{"compound": "triclinic C28H28Cl6Fe2N4O2S2", "space_group": "P-1", "method": "r2SCAN+rVV10", "volume [A^3/atom]": 11.0}
{"compound": "rhombohedral GaZnAsS", "space_group": "R3m", "method": "hybrid DFT (HSE06)", "volume [A^3/atom]": 21.6}